| Crystal | Symmetry | Method | Result |
|---|---|---|---|
| NaHfO(PO4) | C2/c | r2SCAN | conventional cell volume 403.8 Å³; number of atoms in the cell 32; volume per atom 12.62 Å³ |
| zinc aluminum selenide | Amm2, orthorhombic | HSEsol | cell volume (14 atoms) 329.1 Å³ |
| IrOs2O6 (iridium osmium oxide) | Pnnm, orthorhombic | r2SCAN | unit-cell volume (Z = 2) 191.3 Å³; volume per atom 10.63 Å³ |
| NaCuMnO4 (sodium copper manganese oxide) | Pm, monoclinic | r2SCAN+U | cell volume V 79.73 Å³; number of formula units Z 1 |
| Cl4NaOTa | C2, monoclinic | MACE-MPA-0+D3(BJ) (machine-learned potential) | cell volume (14 atoms) 320.2 Å³; volume per atom 22.87 Å³ |
| InAl2SbAs2 | Immm | HSE06 | conventional cell volume (Z = 2) 260.4 Å³ |
| LuPO4 | P6222 | r2SCAN | unit cell volume 246.8 Å³; number of atoms in the cell 18 |
| Ta7Ir6B8 | P6/m | r2SCAN | cell volume V 249.7 Å³; number of atoms in the cell 21 |
| potassium metathiosilicate | C2/m, monoclinic | PET-MAD-S 1.6 (machine-learned potential) | unit cell volume (Z = 4) 653.8 Å³ |
| intermetallic Co2Al5 | P63/mmc, hexagonal | r2SCAN | unit cell volume (Z = 4) 377.4 Å³ |
| intermetallic Ir2PtCo3 | P4/mmm, tetragonal | PET-OMat-S (machine-learned potential) | volume of the conventional unit cell (Z = 1) 77.03 Å³ |
| intermetallic Pt2Cu3 | I4/mmm, tetragonal | mBEEF | unit-cell volume (Z = 2) 127.1 Å³ |
| MgZnO2 | I41/amd | optB88-vdW | unit cell volume (16 atoms) 157.0 Å³ |
| Bi2Se (bismuth selenide) | P-3m1, trigonal | r2SCAN | unit cell volume (12 atoms) 380.0 Å³ |
| GdPdSi3 (gadolinium palladium silicide) | I4mm, tetragonal | r2SCAN+rVV10 | unit-cell volume 172.5 Å³; number of formula units Z 2 |
| Hg4SSeTe2 | P-42m | PBEsol | unit-cell volume (8 atoms) 245.3 Å³ |
| Zr6Ga2P (zirconium gallium phosphide) | P-62m, hexagonal | r2SCAN | volume of the unit cell 180.2 Å³; number of formula units Z 1; volume per atom 20.02 Å³ |
| rhombohedral bismuth | - | optB86b-vdW | volume of the conventional unit cell (hexagonal axes) 212.6 Å³; number of atoms in the cell 6; volume per atom 35.43 Å³ |
| Zr2Ge3 (zirconium germanide) | C2221, orthorhombic | r2SCAN | conventional cell volume (20 atoms) 373.4 Å³; volume per atom 18.67 Å³ |
| cubic scandium nitride | - | LDA | conventional cell volume 87.04 Å³; number of atoms in the cell 8 |
| SnGeSi8 | Imm2 | PBEsol | cell volume V 430.7 Å³; number of formula units Z 2 |
| Sb3S3O | P63/m | MACE-MPA-0 (machine-learned potential) | conventional cell volume (14 atoms) 356.0 Å³ |
| CaPtP (calcium platinum phosphide) | P63/mmc, hexagonal | r2SCAN+rVV10 | volume of the unit cell (Z = 2) 118.2 Å³; volume per atom 19.70 Å³ |
| intermetallic TaZn3 | Pm-3m, cubic | PBEsol | unit cell volume (4 atoms) 57.87 Å³; volume per atom 14.47 Å³ |